DFT results

When K2PaU2S6 [C2/m] is calculated with r2SCAN+rVV10, the E_above_hull is 53 meV atom⁻¹, the cohesive energy is 5.36 eV per atom, the density is 5.10 g/cm³ and the E_form (SOC) is -1.787 eV per atom.
When electrons as charge carriers in delta-potassium hexafluoroaluminate is calculated with r2SCAN+SOC, the Seebeck coefficient α for a doping density of 1e+18/cm³ at 300 K is -418 μV/K, the Seebeck coefficient α for a doping density of 1e+19/cm³ at 300 K is -226 μV/K and the Seebeck coefficient α for a doping density of 1e+20/cm³ at 300 K is -75 μV/K.